Compound; Symmetry; Case; measured; Functional; Remark; Result
Li4FeSbPo2O12; P1; -; -; r2SCAN; -; "E_above_hull 97 meV per atom; cohesive energy E_c 4.05 eV/atom; mass density 6.30 g cm⁻³; formation energy E_f calculated with spin–orbit coupling (SOC) -1.374 eV/atom"
PdPb2; I4/mcm; -; a = 6.849, c = 5.833 Å (CuAl2 type, X-ray diffraction); SCAN; -; "a 6.888 Å; lattice parameter c 5.904 Å"
Sr3Ca2Pt2; C2/m; -; -; r2SCAN; -; "position of the reflectivity dip 390 nm; dip reflectance 28 %"
Ba8Sb4H2O(001) slab; I4/mmm; Ba-terminated, with Sb beneath, from the bulk band edges; -; HSE06; -; surface ionization potential (IP) 3.63 eV
SrCuAlS3; P21/m; -; -; r2SCAN; -; "E_above_hull 103 meV per atom; cohesive energy E_c 4.39 eV/atom; mass density 3.91 g cm⁻³"
Sr6FeIr2O12(110) slab; C2/m; Sr-terminated, with O and FeO beneath and, on the other side, O-terminated, with Sr, O, IrO, O, Sr, O, Sr, O and IrO beneath; -; r2SCAN; -; "surface energy averaged over both terminations 1.06 J/m²; directionally averaged mean tensile surface stress f 1.8 N/m"
WFeRu2; P4/mmm; -; -; r2SCAN; -; volume 13.7 Å^3/atom
CaCo(PO4)2; C2/m; -; -; r2SCAN; -; "magnetic ordering temperature in the mean-field approximation 126 K; Curie–Weiss temperature 126 K; magnon energy bandwidth 30 meV"
Zr3Al; P63/mmc; -; -; r2SCAN; -; average interband ε₂ between 800 and 2500 nm 50
CuZrTiO5; P212121; -; -; r2SCAN; -; "mean vibrational wavenumber of the Cu sublattice 205 1/cm; mean vibrational wavenumber of the Zr sublattice 200 1/cm; mean vibrational wavenumber of the Ti sublattice 334 1/cm; mean vibrational wavenumber of the O sublattice 442 1/cm"
Ba2CoPtN; P4/mmm; at 4 GPa; -; PBEsol; -; calculated E_gap 0.00 eV
ZrSiO4; I41/amd; Al on Si's site next to interstitial H; -; HSE06; -; "total spin moment for q = +1 1 Bohr magnetons; total spin moment for q = 0 0 Bohr magnetons; total spin moment for q = -2 0 Bohr magnetons"
PtCOI2; C2/c; -; -; r2SCAN+rVV10; -; volume 28.2 Å^3/atom
Ag2VCl5; Imm2; -; -; HSE06; -; calculated minimum direct band gap 2.37 eV
CrRh5Cu2; I4/mmm; -; -; r2SCAN + spin-orbit coupling; -; spin magnetisation 0.15 T
CrTeSe; P2_1/m; -; -; r2SCAN+rVV10; -; "absolute value of the spin moment μ_S at the Cr site (SOC included) 2.75 Bohr magnetons; absolute value of the spin moment μ_S at the Te site (SOC included) 0.19 Bohr magnetons; absolute value of the spin moment μ_S at the Se site (SOC included) 0.18 Bohr magnetons; total spin magnetization with SOC 2.51 μB per formula unit"
C3N2H4I; C2/m; 2D slab, 1-layer-thick film; -; HSEsol; -; surface ionization potential (IP) 6.22 eV
ScGaBi2S6; Pm; -; -; r2SCAN+rVV10+SOC; -; enthalpy of formation -0.89 eV/atom
CsGdZnTe3; Cmcm; -; -; HSE06; -; enthalpy of formation -1.29 eV/atom
FeTiIrO6; P-31c; -; -; HSE06; -; calculated E_gap 0.00 eV
HgZn4SSe4; R3m; (10-10) in-plane biaxial strain of +1%, no out-of-plane cell relaxation; -; PBEsol; -; softest optical mode frequency at q = 0 (negative if unstable) 23.38 1/cm
RbCo2Se3; Cmcm; -; -; r2SCAN; -; "average partial charge on rubidium by Bader partitioning 0.84 e; average partial charge on cobalt by Bader partitioning 0.65 e; average partial charge on selenium by Bader partitioning -0.71 e"
rutile GeO2; -; Al-F pair (Al_Ge–F_O); -; r2SCAN; -; complex binding energy for Al_Ge⁻ + F_O⁺ ⇌ (Al_Ge–F_O)⁰ (positive means attraction) 0.69 eV
NiAuSe2; P2_1/m; -; -; r2SCAN; -; absolute value of the spin moment μ_S at the Ni site (SOC included) 0.81 Bohr magnetons
CrB2; P6_3/mmc; -; -; r2SCAN + spin-orbit coupling; -; magnetic anisotropy energy (MAE) 0.0007 meV per magnetic atom
YTaGe; I4/mmm; -; -; r2SCAN; -; "Ge 4p orbital occupancy per atom 3.1; normalized first moment of the occupied Ge 4p projected density of states about E_F -2.66 eV"
Rb2NpBr2Cl4; I4/mmm; -; -; r2SCAN+U; -; "d_NN(Np–Cl) 2.60 Å; d_NN(Np–Br) 2.78 Å; d_NN(Rb–Br) 3.74 Å"
RuCu2Al3; P4/mmm; -; -; r2SCAN; -; bulk resistivity at room temperature 6.8 μΩ·cm
Tl2CdGeTe4(110) slab; I-42m; terminated by half a layer of Tl, with Te beneath; -; r2SCAN+rVV10; -; outward displacement of the outermost Tl atoms relative to the slab centre -0.38 Å
AuPS4; P-1; conduction electrons; -; r2SCAN + spin-orbit coupling; The undoped crystal's own electrons and holes change the coefficient by 10 μV/K or more up to 10¹⁸ per cm³ at 900 K, and the second set's often at heavier doping and lower temperature too. Those values hang on the gap, and on giving electrons and holes the same relaxation time. r2SCAN usually makes a gap too narrow. HSE06 gives these bands a gap of 1.90 eV; "maximum power factor divided by relaxation time at room temperature 7.7 ×10¹⁰ W/(m K² s); maximum power factor divided by relaxation time at 600 K 19 ×10¹⁰ W/(m K² s); maximum power factor divided by relaxation time at 900 K 25 ×10¹⁰ W/(m K² s)"
La2Al2Se; R-3m; -; -; r2SCAN+rVV10; -; "abs. cross section per particle volume (small sphere in water, 400–700 nm) 23 μm²/μm³; abs. cross section per particle volume (small sphere in water, 700–1350 nm) 6.7 μm²/μm³"
Cr2Mn; Cmcm; -1.6% biaxial strain in the (010) plane; -; MEAM (force field); -; "total energy per atom referenced to zero strain 5.573 meV per atom; half-trace of the in-plane stress tensor (compression negative) -4.462 GPa"